DFT results

| Compound | Symmetry | Theory | Result | lab value |
|---|---|---|---|---|
| rhombohedral Lu6MoO12 | R-3 | HSE | volume 12.8 Å³/atom | - |
| BaTiO3/BaxPb1−xTiO3 (x = 0.5) heterojunction grown on Ba0.5Pb0.5Sn0.25Ti0.75O3(001) | - | a dielectric-dependent hybrid + spin-orbit coupling | hole barrier from the first layer into the second -0.606 eV; calculated first layer's gap 3.18 eV; calculated second layer's gap 2.59 eV | - |
| monoclinic La8Zn2Al | #12 | r²SCAN | reflectance (450 nm) 67 %; reflectance (550 nm) 67 %; reflectance (633 nm) 67 %; reflectance (650 nm) 67 % | - |
| B2 ScRu | - | revTPSS | density 7.56 g/cm³; states at Fermi level 0.85 per eV per atom | density 7.4 g/cm³ (B2) |